compound & symmetry & theory & result \\
\hline
ZrFe$_{5}$ & P6$_{3}$mc, no. 186 & r²SCAN & cell volume (Z = 2) 163.6 Å³ \\
BaLaAu$_{2}$As$_{2}$ & P$\bar{3}$m1, no. 164 & PBEsol & cell volume (6 atoms) 149.3 Å³ \\
ZrTaMo2S8 & Pmm2 & r2SCAN+rVV10 & cell volume V (12 atoms) 233.8 Å³ \\
Hf3NbN4 & Pmmm & r²SCAN & volume of the unit cell (Z = 1) 90.58 Å³ \\
MnHg$_{2}$Ga$_{4}$Sn$_{2}$ & P2/m, no. 10 & r²SCAN & unit cell volume (9 atoms) 192.1 Å³ \\
La2Pd4BiSb3 & P-4m2 & r²SCAN & unit-cell volume (Z = 1) 234.4 Å³ \\
TlF3 & Pnma & r2SCAN+rVV10 & unit cell volume (16 atoms) 195.4 Å³ \\
Sr$_{2}$NiGa & R3m, no. 160 & r²SCAN & cell volume V (hexagonal axes) 383.3 Å³; number of atoms in the cell 12 \\
LaSc2Al3 & P4/mmm & HSE06 & cell volume 130.7 Å³; number of atoms in the cell 6; volume per atom 21.79 Å³ \\
SnSeCNF & Pnma & optPBE-vdW & unit-cell volume (20 atoms) 430.5 Å³ \\
Ni4Au & I4/m & r²SCAN & unit cell volume 119.8 Å³; number of formula units Z 2 \\
AlAsO$_{4}$ & I4$_{1}$md, no. 109 & HSE06 & unit cell volume (Z = 4) 213.6 Å³ \\